Computed values

According to DFT (r2SCAN), the tetragonal Sc4GeTe3 (001) surface [#139] (terminated by Sc over 2 Te) has a workfunction of 3.36 eV.